Calculated properties

1. Sc2MgAg in Fm-3m: r²SCAN interband imaginary permittivity ε″ at 0.5 eV 45, interband imaginary permittivity ε″ at 0.75 eV 20, interband imaginary permittivity ε″ at 1 eV 18, interband imaginary permittivity ε″ at 1.25 eV 15, interband imaginary permittivity ε″ at 1.5 eV 11, interband imaginary permittivity ε″ at 2 eV 12
2. ordered MgIn1.75Al0.25 in P-3m1: r²SCAN interband imaginary permittivity ε″ at 0.5 eV 128, interband imaginary permittivity ε″ at 0.75 eV 91, interband imaginary permittivity ε″ at 1 eV 63, interband imaginary permittivity ε″ at 1.25 eV 61, interband imaginary permittivity ε″ at 1.5 eV 48, interband imaginary permittivity ε″ at 2 eV 24
3. Sc2NiSi in Amm2: r²SCAN interband imaginary permittivity ε″ at 0.5 eV 26, interband imaginary permittivity ε″ at 0.75 eV 36, interband imaginary permittivity ε″ at 1 eV 45, interband imaginary permittivity ε″ at 1.25 eV 27, interband imaginary permittivity ε″ at 1.5 eV 24, interband imaginary permittivity ε″ at 2 eV 18
4. Sc4Si3 in I-43d: r²SCAN interband imaginary permittivity ε″ at 0.5 eV 25, interband imaginary permittivity ε″ at 0.75 eV 34, interband imaginary permittivity ε″ at 1 eV 44, interband imaginary permittivity ε″ at 1.25 eV 34, interband imaginary permittivity ε″ at 1.5 eV 23, interband imaginary permittivity ε″ at 2 eV 17